* Y4Ag3In (R-3m): r2SCAN meta-GGA cell volume V (hexagonal axes) 589.7 Å³, number of formula units Z 3
* Fe3PtNi4 (P4/mmm): DFT (PBEsol) volume of the unit cell (8 atoms) 91.34 Å³, volume per atom 11.42 Å³